Calculated properties

C10H12N4O5 (#2) was studied in r²SCAN+rVV10, where its minimum hydrogen–oxygen bond distance d_min equals 0.97 Å, its minimum hydrogen–nitrogen bond distance d_min equals 1.04 Å, its minimum carbon–hydrogen bond distance d_min equals 1.07 Å, its minimum carbon–oxygen bond distance d_min equals 1.25 Å and its minimum carbon–nitrogen bond distance d_min equals 1.33 Å.
Within r²SCAN+rVV10 with HSE06 band edges, BiNbO4 (010) [Pnna] deposited on Si (110) [Fd-3m] is found to have a valence-band offset (BiNbO4 minus Si) of -2.93 eV.
Within DFT (r2SCAN), BaAg2Zn4 (I4/mmm) is found to have an orbital-resolved DOS at E_F for Ba 5d (eV⁻¹ per Ba atom) of 0.60, an orbital-resolved DOS at E_F for Ag 4d (eV⁻¹ per Ag atom) of 0.033 and an orbital-resolved DOS at E_F for Zn 3d (eV⁻¹ per Zn atom) of 0.004.
HfMnSe4 (#12) was studied in r²SCAN+rVV10, where its net spin moment equals 0.51 Bohr magnetons per atom.
HfOs3B (Pm-3m) was studied in DFT (PBEsol), where its net spin moment equals 0.00 Bohr magnetons per atom.
LiGeF3 (R-3) was studied in r²SCAN+rVV10, where its m_n* parallel to the (001) plane equals 0.80 m_0.
Ag2HgCl4 (#82) was studied in r²SCAN+SOC, where its magnitude of the valence-band spin splitting equals 0.00 meV, its spin-splitting energy ΔE (CB) equals 0.00 meV and its linear spin-splitting coefficient of the conduction band equals 0.09 eV Å.
Within PBE0, a defect pair of a C-for-Si substitution and Na at an interstitial site (C_Si–Na_i) in low quartz (SiO2) (remark: C_Si–Na_i can rearrange into a lower defect) is found to have an E_bind for (C_Si–Na_i)•• formed from C_Si• + Na_i• (energy released on pairing) of -0.45 eV and an E_bind for (C_Si–Na_i)• formed from C_Si× + Na_i• (energy released on pairing) of 0.26 eV.
ScGaAl2N4 (#8) (under uniaxial strain of -3% in the [001] direction) was studied in DFT (PBEsol), where its energy relative to the unstrained structure equals 6.878 meV atom⁻¹ and its uniaxial normal stress (compression negative) equals -6.077 GPa.
CaMg2Au4Ga (#166) was studied in DFT (r2SCAN), where its orbital-resolved DOS at E_F for Ca 3d (eV⁻¹ per Ca atom) equals 0.45, its orbital-resolved DOS at E_F for Au 5d (eV⁻¹ per Au atom) equals 0.062, its orbital-resolved DOS at E_F for Ga 4s (eV⁻¹ per Ga atom) equals 0.094 and its orbital-resolved DOS at E_F for Ga 4p (eV⁻¹ per Ga atom) equals 0.52.
Within DFT (r2SCAN), NiPd2Pt3 (C2/c) is found to have an electronic DOS at the Fermi energy of 1.08 per eV per atom.
Negative charge carriers (e⁻) in Mg2SeS (#166) was studied in r²SCAN+SOC, where its Seebeck coefficient (1e+18 cm⁻³ doping, 900 K) equals -593 uV/K, its Seebeck coefficient (1e+19 cm⁻³ doping, 900 K) equals -396 uV/K, its Seebeck coefficient (1e+20 cm⁻³ doping, 900 K) equals -206 uV/K and its Seebeck coefficient (1e+21 cm⁻³ doping, 900 K) equals -68 uV/K.
Within DFT (r2SCAN), YAu2Al4Si (P4/nmm) is found to have an electronic DOS at the Fermi energy of 0.18 per eV per atom.
Within vdW-DF-cx, Hf3TiSe8 (#166) is found to have a calculated E_gap (HOMO-LUMO) of 0.101 eV.
Within DFT (r2SCAN), Ta4FeGe (P4/mcc) is found to have an orbital-resolved DOS at E_F for Ta 5d (eV⁻¹ per Ta atom) of 0.61, an orbital-resolved DOS at E_F for Fe 3d (eV⁻¹ per Fe atom) of 0.63, an orbital-resolved DOS at E_F for Ge 4s (eV⁻¹ per Ge atom) of 0.014 and an orbital-resolved DOS at E_F for Ge 4p (eV⁻¹ per Ge atom) of 0.058.
MgBe4SSe4 (#160) was studied in hybrid DFT (HSE06), where its mass per unit volume equals 3.749 g cm⁻³, its mean nearest-neighbour distance equals 2.217 Å, its a equals 3.689 Å, its lattice parameter c equals 46.04 Å and its ⟨d_NN⟩ (Mg site, 4-fold coordination) equals 2.474 Å.